Computed values

tetragonal ScAsS (P4/nmm)
functional: DFT-r2SCAN
total spin moment: 0.00 μB/formula unit